{"compound": "LiMn3O2(BO3)", "space_group": "Ama2", "method": "r2SCAN+U", "computed energy gap [eV]": 1.64}
{"compound": "cubic zinc sulfide", "system": "-1.5% uniaxial deformation along [111]", "method": "GGA-PBE", "computed energy gap [eV]": 1.98, "expt.": "unstrained ZnS (zincblende, F-43m): band gap 3.68 eV (300 K)"}
{"compound": "PoSe2", "space_group": "R-3m", "method": "r2SCAN+rVV10", "computed energy gap [eV]": 0.64}
{"compound": "MgZn2AlN3", "space_group": "P2/m", "method": "an optimally tuned hybrid with spin-orbit coupling", "computed energy gap [eV]": 1.72}
{"compound": "As2S", "space_group": "P21/m", "method": "r2SCAN+rVV10", "computed energy gap [eV]": 0.00}
{"compound": "RbNa2BO3", "space_group": "Pmmn", "method": "HSE", "computed energy gap [eV]": 4.85}
{"compound": "SrCr2O4", "space_group": "Fd-3m", "method": "GGA-PBE", "computed energy gap [eV]": 1.20}
{"compound": "KMgAs", "space_group": "P4/nmm", "method": "HSE", "computed energy gap [eV]": 1.93}
{"compound": "NaZnAs", "space_group": "P4/nmm", "method": "PBE0@PBE", "computed energy gap [eV]": 1.79}
{"compound": "Ca2AuGe", "space_group": "Fm-3m", "method": "r²SCAN", "computed energy gap [eV]": 0.00}
{"compound": "Cs4Ni3AlO8", "space_group": "P-4", "method": "r²SCAN", "computed energy gap [eV]": 1.19}
{"compound": "Ga3P2As", "space_group": "I-4m2", "method": "GW (G0W0 from PBE)", "computed energy gap [eV]": 1.96}